RhRuLaB2 (F222, #22) by r²SCAN => closest Ru–B contact distance 2.08 Å, closest Rh–B contact distance 2.12 Å, closest La–B contact distance 2.94 Å
Zn3CdSe4 (P-43m, #215), Cr_Zn by r2SCAN with HSE06 band edges => photoluminescence linewidth at 300 K for recombination of a conduction-band electron with the defect in charge state +1 0.31 eV